Simulation summary

Q: What does DFT (r2SCAN) give for the Ag₃F₈Fe (110) surface (P1) (outermost layer Ag, subsurface F, from the bulk band edges)?
A: The surface electron affinity is 6.85 eV.

Task: estimate the DD-RSH-CAM result for the oxygen vacancy in CdMg₆O₈Zn (P4/mmm) (Wyck. 2f, x/a = 0, y/b = 0.5, z/c = 0) (remark: further charges may be stable).
Answer: (+2/+1) thermodynamic transition level above the valence band edge 1.71 eV, (+2/+1) thermodynamic transition level below the conduction band edge 2.89 eV, (+1/0) thermodynamic transition level above the valence band edge 2.02 eV and (+1/0) thermodynamic transition level below the conduction band edge 2.58 eV

Q: What does MACE-MPA-0 (machine-learned potential) give for BiLaO₄ (C2/c)?
A: The lowest optical phonon frequency at Γ (imaginary shown as negative) is 88.05 cm-1.

Task: estimate the r²SCAN + SOC result for Ba2Ca2BiPO (I4mm) (remark: The undoped crystal's own electrons and holes change the coefficient by 10 μV/K or more up to 10¹⁸ per cm³ at 300 K, up to 10¹⁹ at 600 K and up to 10¹⁹ at 900 K, and the second set's often at heavier doping and lower temperature too. Those values hang on the gap, and on giving electrons and holes the same relaxation time. r2SCAN usually makes a gap too narrow. HSE06 gives these bands a gap of 0.37 eV).
Answer: thermoelectric power of the undoped crystal parallel to the a axis at 600 K -2 μV/K, thermoelectric power of the undoped crystal parallel to the a axis at 900 K -2 μV/K, Sc (undoped, 300 K) -283 μV/K, Sc (undoped, 600 K) -243 μV/K and Sc (undoped, 900 K) -197 μV/K

Task: estimate the DFT (r2SCAN) result for Ag₂Au₆Pt (C2/m).
Answer: electronic density of states N(EF) with SO coupling 0.31 per eV per atom

Q: What does r²SCAN+rVV10 give for MnTe₆V₂ (C2/m)?
A: The product of resistivity and electron mean free path along the least favourable axis is 99.8 ×10⁻¹⁶ Ω m².

Q: What does DFT (r2SCAN) give for ordered YIn₂.₅Ga₀.₅ (Pbam)?
A: The intensity reflection coefficient at 450 nm is 69 %, the intensity reflection coefficient at 550 nm is 73 %, the intensity reflection coefficient at 633 nm is 71 % and the intensity reflection coefficient at 650 nm is 71 %.

Q: What does hybrid DFT (HSE06) give for a random mixed crystal of Hf(S₀.₇₄₃₅O₀.₂₅₆₅)₂ (P-3m1)?
A: The calculated energy gap is 2.44 eV.

Task: estimate the DFT (r2SCAN) result for MgSeO4 (Pnma).
Answer: distance to the convex hull 0.0 meV atom⁻¹, atomisation energy per atom 4.17 eV/atom and crystallographic density Dx 3.73 g/cc

Task: estimate the DFT-PBEsol result for F₂FrK (R-3m) (remark: without LO-TO splitting).
Answer: highest phonon wavenumber at q = 0 (without LO–TO splitting) 238 cm-1

Q: What does DFT (r2SCAN) give for Li₂NbO₆Ta (R3)?
A: The thermal expansion coefficient along the a axis at room temperature is 16.1 ×10⁻⁶ K⁻¹, the αb (300 K) is 16.1 ×10⁻⁶ K⁻¹ and the lattice thermal expansion coefficient (1/c)(dc/dT) at room temperature is 4.3 ×10⁻⁶ K⁻¹.

Q: What does r²SCAN+U give for F₆HgNi₂ (P-31m)?
A: The mean atomic volume is 12.9 Å^3/atom.